- AgGaS2 (silver gallium sulfide) in R-3m, #166: HSE cell volume V (hexagonal axes, 12 atoms) 246.8 Å³, volume per atom 20.56 Å³
- VMo2C2 in R-3m, #166: r²SCAN volume of the conventional unit cell (hexagonal axes, Z = 3) 165.3 Å³, volume per atom 11.02 Å³
- AgCoAsO4 in I-4: r2SCAN+U unit-cell volume 214.9 Å³, number of formula units Z 2
- Co2AgCu in Cm: EAM (force field) volume of the unit cell 104.8 Å³, number of formula units Z 2
- Li2Ti5N7 in C2/m, #12: r²SCAN cell volume (28 atoms) 259.6 Å³, volume per atom 9.270 Å³
- CaZn2P2 in P-3m1, #164: RPBE unit cell volume 100.2 Å³, number of atoms in the cell 5, volume per atom 20.04 Å³
- PdGe15O32 in C2, #5: r2SCANh cell volume (Z = 2) 874.6 Å³
- V2WP3 in P-62c, #190: PET-OMAD-S (machine-learned potential) cell volume (Z = 2) 160.3 Å³
- BiSc4Te3 in I4/mmm, #139: r²SCAN conventional cell volume 414.2 Å³, number of atoms in the cell 16
- ZrSiC2 in R3m, #160: AM05 unit cell volume (hexagonal axes) 157.6 Å³, number of atoms in the cell 12
- Ni3Al in Pmmn: r²SCAN volume of the conventional unit cell (Z = 2) 88.08 Å³
- 4H-zinc selenide: PBE+D3(BJ) conventional cell volume (Z = 4) 180.8 Å³
- Cs2KCa2F7 in I4/mmm, #139: r2SCAN+rVV10 unit cell volume 460.1 Å³, number of atoms in the cell 24
- Tl2Au2ThTe4 in I-42d, #122: r2SCAN+rVV10 cell volume 1056 Å³, number of atoms in the cell 36
- Sr2Ca2Pt2Pd in R3m: r²SCAN volume of the conventional unit cell (hexagonal axes) 549.0 Å³, number of atoms in the cell 21
- MgAlZr6N8 in P3m1, #156: GGA-PBEsol unit-cell volume 185.4 Å³, number of atoms in the cell 16
- hexagonal tungsten carbide in P-6m2, #187: MS1 volume of the conventional unit cell (Z = 1) 20.76 Å³, volume per atom 10.38 Å³
- Co2IrSb in I-4m2, #119: r²SCAN volume of the unit cell (8 atoms) 109.9 Å³, volume per atom 13.74 Å³
- HfRu2Cu in P4/mmm, #123: GGA-PBEsol conventional cell volume (4 atoms) 57.24 Å³
- YRh2GaB in Cmcm: r²SCAN volume of the conventional unit cell 322.0 Å³, number of atoms in the cell 20, volume per atom 16.10 Å³
- Ir2Cu in I4/mcm: PET-OMAD-S (machine-learned potential) cell volume 160.7 Å³, number of formula units Z 4, volume per atom 13.39 Å³
- GaPSSe3 in P1, #1: DFT-LDA unit cell volume (6 atoms) 140.2 Å³
- KCdCl2Br in P4/mmm, #123: rSCAN volume of the unit cell (5 atoms) 148.2 Å³, volume per atom 29.63 Å³
- NbMoO5 in I4mm: MACE-MPA-0 (machine-learned potential) unit cell volume (Z = 2) 264.1 Å³